formula  symmetry  method  result
Ba3Nb8O13  Pmmm, No. 47  r2SCAN+rVV10  conventional cell volume (Z = 2) 643.7 Å³; volume per atom 13.41 Å³
Bi2Na2O2SSe  P4mm, No. 99  r2SCAN  unit-cell volume 153.2 Å³; number of formula units Z 1
HgS4Zn3  P-43m, No. 215  r2SCAN  unit cell volume 168.2 Å³; number of atoms in the cell 8
BrRb  P63/mmc, No. 194  r2SCAN  volume of the conventional unit cell (Z = 2) 165.9 Å³; volume per atom 41.47 Å³
Ba3P4S16Tb2  Pbcn, No. 60  BEEF-vdW  unit cell volume (Z = 4) 2627 Å³
CdLa2Mg3  P63/mmc, No. 194  r2SCAN  volume of the conventional unit cell 327.8 Å³; number of formula units Z 2; volume per atom 27.32 Å³
beta-La2WO6  P212121  r2SCAN  unit cell volume 1000 Å³; number of formula units Z 8
S3Se7SnW4  P3m1, No. 156  r2SCAN+rVV10  conventional cell volume (Z = 1) 313.7 Å³; volume per atom 20.91 Å³
Br3ClH2Sc2  P3m1, No. 156  r2SCAN+D3(BJ)  conventional cell volume (Z = 1) 149.0 Å³
Al2Cr15Er2  R-3m, No. 166  PBE  unit-cell volume (hexagonal axes) 782.0 Å³; number of formula units Z 3; volume per atom 13.72 Å³
TaTe4  P4/mcc, No. 124  SevenNet-0 (machine-learned potential)  cell volume V (Z = 2) 306.0 Å³; volume per atom 30.60 Å³
BiLuO4  P21/c, No. 14  r2SCAN  unit cell volume 315.0 Å³; number of formula units Z 4; volume per atom 13.13 Å³
Ba2CaO9Ti3  Amm2, No. 38  PBE  unit-cell volume 387.8 Å³; number of atoms in the cell 30
Heusler CuRh2Sn  -  PBE  unit-cell volume 240.0 Å³; number of formula units Z 4
K2PtCl6-type Cl6GeRb2  -  PBE  unit cell volume (36 atoms) 1074 Å³; volume per atom 29.83 Å³
O3SnZn  Pca21, No. 29  MACE-MPA-0 (machine-learned potential)  volume of the unit cell (20 atoms) 230.7 Å³
Pb2SeS  P4/mmm  PBEsol  cell volume V 108.6 Å³; number of formula units Z 1; volume per atom 27.16 Å³
GaTaO4  Pnc2  HSE06  unit cell volume 127.5 Å³; number of atoms in the cell 12
Cd2STe  Cm  MACE-MPA-0 (machine-learned potential)  unit-cell volume 502.8 Å³; number of atoms in the cell 16; volume per atom 31.42 Å³
ErB3O6  R3  PBE  unit-cell volume (hexagonal axes) 245.7 Å³; number of atoms in the cell 30
FHo3O10Si3  P21/c, No. 14  r2SCAN  volume of the conventional unit cell (68 atoms) 828.9 Å³
AgBr7Cs2  I4/mmm, No. 139  MS1  cell volume V (20 atoms) 785.3 Å³; volume per atom 39.26 Å³
SrMg5S6  C2/m  PBEsol  cell volume 454.2 Å³; number of atoms in the cell 24; volume per atom 18.92 Å³
Mg2N3Ta  Cmc21, No. 36  r2SCAN  unit cell volume (Z = 4) 316.2 Å³
CuPt  P-6m2, No. 187  PW91  unit cell volume (2 atoms) 28.17 Å³
GeO4Ti  P2/c, No. 13  r2SCAN  volume of the unit cell 116.2 Å³; number of formula units Z 2
TiNb3C4  Pm-3m  SCAN+rVV10  unit cell volume 87.32 Å³; number of atoms in the cell 8
AsIn4N2P  Pmm2, No. 25  LDA  volume of the conventional unit cell (8 atoms) 161.6 Å³; volume per atom 20.20 Å³
CaO4W  I41/a, No. 88  PBEsol  cell volume 308.2 Å³; number of formula units Z 4; volume per atom 12.84 Å³
BP  P63/mmc  LDA  volume of the unit cell 62.19 Å³; number of atoms in the cell 4
NaBO2  P63/m  r2SCAN  unit cell volume 312.0 Å³; number of atoms in the cell 24; volume per atom 13.00 Å³
Pb3Bi2Se6  R-3m  r2SCAN+rVV10  conventional cell volume (hexagonal axes, Z = 3) 955.0 Å³